Simulation summary

r2SCAN predicts that Zn3Se2S (space group Cc) (at 300 K) has a cubic-to-harmonic force ratio in percent at classical thermal displacements of 21 and a four-phonon share of heat-carrying phonon scattering in per cent of 13.
N12 predicts that InAl2AsPSb (space group #5) has a volume of 25.0 Å³ per atom.